FeAl in R-3m by DFT-r2SCAN -> bulk elastic modulus 134 GPa [experiment: FeAl (B2, Pm-3m): bulk modulus 150 GPa]
LiAg₃O₂ in Ibam, no. 72, p-type transport by r2SCAN+SOC (remark: The undoped crystal's own electrons and holes change the coefficient by 10 μV/K or more up to 10¹⁸ per cm³ at 900 K, and the second set's often at heavier doping and lower temperature too. Those values hang on the gap, and on giving electrons and holes the same relaxation time. r2SCAN usually makes a gap too narrow. HSE06 gives these bands a gap of 1.83 eV) -> S (600 K, doping 1e+18 cm⁻³) 632 μV K⁻¹, S (600 K, doping 1e+19 cm⁻³) 436 μV K⁻¹, S (600 K, doping 1e+20 cm⁻³) 254 μV K⁻¹, S (600 K, doping 1e+21 cm⁻³) 130 μV K⁻¹
BaY₂PdO₅ in P4/mbm, no. 127 by DFT-r2SCAN -> rigidity modulus 69.3 GPa, Young's modulus 180 GPa, Poisson ratio 0.30, ρ_calc 6.68 g cm⁻³, bulk modulus of elasticity 146 GPa, universal elastic anisotropy index 0.31
magnesium on Ga₂AsP (110) by DFT-r2SCAN -> interfacial energy per unit area (γ_int) -0.07 J/m2
LiSc₂Cr₃O₆(CO₃)₂ in P-1, no. 2 by DFT-r2SCAN (remark: the magnetic order is undecided) -> net magnetic moment μ 0.00 μ_B/atom
Rb₂MnCl₄F₂ in I4/mmm, no. 139 by r2SCAN+U+rVV10 -> formation enthalpy -2.06 eV per atom
ZnHg₅S₂Te₄ in P3m1, no. 156 by MACE-MPA-0 (machine-learned potential) -> C44 13.06 GPa, polycrystalline Poisson's ratio ν (Hill average) 0.325, longitudinal sound velocity v_l (polycrystalline) 2.898 km/s, polycrystalline transverse sound velocity 1.474 km/s, Θ_D (elastic) 154.2 K
CoGaAl2 in Cmcm, (010) surface, ending in Ga over 2 Al by DFT-r2SCAN -> surface energy γ 1.27 J/m2
LiNbFeGe in F-43m, no. 216 by DFT-r2SCAN -> energy above the hull (EAH) 132 meV atom⁻¹, cohesive energy 4.37 eV per atom, ρ_calc 7.52 g cm⁻³
SrNiBr₆ in R-3, no. 148 by DFT-PBEsol -> bulk elastic modulus 30 GPa
WTeSe in P-6m2, no. 187 by r2SCAN+rVV10 -> formation enthalpy -0.32 eV per atom
NaIn2I3 in Immm by r2SCAN+rVV10 shifted to the HSE06 gap -> computed absorption onset relative to the band gap 0.41 eV, energy at which direct absorption first reaches 10 per micrometre 2.96 eV, direct contribution to the absorption coefficient at 589 nm 0.00 per μm, ideal solar conversion efficiency of a 0.5 micron thick PV cell without phonon-assisted absorption 11.4 %
ScAuSi in P63mc by DFT-r2SCAN -> formation enthalpy -0.80 eV per atom
Na₂PbBr₄ in Cmmm, no. 65 by DFT (LDA) -> m_e* 0.52 m_0
Cu2Au4GaSb in R-3m, 121Sb Mössbauer spectrum by DFT-r2SCAN -> isomer shift (IS) at the Sb site relative to InSb -3.49 mm/s, eQV_zz(Sb) -7.75 mm/s, EFG V_zz (Sb) 17.7 ×10²¹ V/m², Sb quadrupolar asymmetry parameter η_Q 0.00
Ba₂Pd₂Cu in C2/c, no. 15 by DFT-r2SCAN -> Pd quadrupolar coupling constant C_Q (absolute value) 211 MHz, highest Pd NQR frequency 57.9 MHz, EFG V_zz (Cu) -5.46 ×10²¹ V/m², Cu quadrupolar asymmetry parameter η_Q 0.02, Cu quadrupolar coupling constant C_Q (absolute value) 29.1 MHz, highest Cu NQR frequency 14.5 MHz